Simulation summary

According to r²SCAN+rVV10, In$_{2}$S$_{3}$ (I4$_{1}$md, no. 109) has an E$_{b}$ (hydrogenic donor) of 87.3 meV, an a$_{B}$* of a hydrogen-like donor of 11.4 angstrom and a total (electronic + ionic) dielectric constant ε$_{0}$ for screening of a point charge of 7.4.